{"formula": "orthorhombic Sm(SeO₃)Cl", "sg": "#62", "xc": "r2SCAN", "square root of the per-axis mean-square displacement (MSD) of Sm at 0 K [Å]": 0.035, "square root of the per-axis mean-square displacement (MSD) of Se at 0 K [Å]": 0.041, "square root of the per-axis mean-square displacement (MSD) of Cl at 0 K [Å]": 0.069, "square root of the per-axis mean-square displacement (MSD) of O at 0 K [Å]": 0.067}
{"formula": "rhombohedral MgZn₂WO₆", "sg": "#146", "xc": "r2SCAN", "square root of the per-axis mean-square displacement (MSD) of Mg at 0 K [Å]": 0.050, "square root of the per-axis mean-square displacement (MSD) of Zn at 0 K [Å]": 0.047, "square root of the per-axis mean-square displacement (MSD) of W at 0 K [Å]": 0.027, "square root of the per-axis mean-square displacement (MSD) of O at 0 K [Å]": 0.055}